Calculated properties

| Formula | Symmetry | System | observed | Theory | Result |
|---|---|---|---|---|---|
| Ga15SbN16 | P3m1 | - | - | r²SCANh | theoretical band gap with spin-orbit coupling 1.60 eV; density 6.19 g/cm³; energy above competing phases 122 meV/atom |
| wurtzite ZnS | P63mc | temperature: 300, bands: hse06, carriers: holes, doping: 19 | band gap = 3.91 eV (2H, 2 K, gap at Gamma) | derived from HSE06 and from r²SCAN's bands fitted to HSE06's (with spin-orbit coupling) | theoretical band gap with spin-orbit coupling 3.42 eV |